DFT results

triclinic FeCaP₂O₇ (P1̄, triclinic), neutral iron vacancy (VFe)
functional: r²SCAN+U
vacancy-induced change in total magnetic moment: 2 μ_B

monoclinic In₅As₃Se₃ (Cm, monoclinic), neutral selenium vacancy (VSe)
functional: r²SCANh
vacancy-induced change in total magnetic moment: 0.00 μ_B

wurtzite-derived MoZn₃N₄, neutral nitrogen vacancy (VN)
functional: r2SCAN
vacancy-induced change in total magnetic moment: 1 μ_B

perovskite NdCu3Mn4O12 (Im-3), neutral O vacancy
functional: r2SCAN
remark: 4f moments left out
vacancy-induced change in total magnetic moment: 2 μ_B

Sc3Fe4Ge4 (Immm), neutral Fe vacancy
functional: r2SCAN
vacancy-induced change in total magnetic moment: 2.37 μ_B